At the r²SCAN level, the tantalum molybdenum carbide TaMoC<sub>2</sub> (space group P4/mmm) shows a cell volume (4 atoms) of 43.00 Å³.

At the GGA-PBEsol level, Hf<sub>2</sub>SnGeO<sub>8</sub> (space group Cmm2) shows a cell volume of 279.2 Å³ and a number of formula units Z of 2.

According to rVV10, FeV2S6 (space group C2/m) has a cell volume of 315.5 Å³ and a number of atoms in the cell of 18.

According to GGA-PBEsol, Au<sub>4</sub>SnSiS<sub>6</sub> (space group Cm) has a cell volume of 588.1 Å³, a number of formula units Z of 2 and a volume per atom of 24.50 Å³.

According to r²SCAN, stannite Cu2HgGeTe4 (space group I-42m) has a cell volume of 458.9 Å³ and a number of atoms in the cell of 16.

At the r²SCAN level, the Ta-Co-Ga compound TaCo<sub>3</sub>Ga<sub>2</sub> (space group P-3m1) shows a cell volume of 75.06 Å³, a number of formula units Z of 1 and a volume per atom of 12.51 Å³.

According to GGA-PBEsol, BiSbOSe<sub>2</sub> (space group Cmc2<sub>1</sub>) has a cell volume (Z = 4) of 460.3 Å³.

At the r²SCAN level, the barium zinc germanide BaZnGe (space group P-6m2) shows a cell volume (Z = 1) of 82.47 Å³ and a volume per atom of 27.49 Å³.